At the hybrid DFT (HSE06) level, CrB4 (Pnnm) shows a volume of the conventional unit cell of 71.59 Å³ and a number of atoms in the cell of 10.